Q: What does r2SCAN+rVV10 give for Ge2SiAs3 in C2/m?
A: The field gradient Vzz (Si) is -1.35 ×10²¹ V/m² and the field gradient's asymmetry (Si) is 0.06.

Task: estimate the DFT (r2SCAN) result for YInV2O8 in I-4m2.
Answer: field gradient Vzz (Y) 8.71 ×10²¹ V/m², field gradient's asymmetry (Y) 0.00, field gradient Vzz (In) 6.56 ×10²¹ V/m², field gradient's asymmetry (In) 0.00, quadrupole coupling size (In) 122 MHz and highest NQR line (In) 20.4 MHz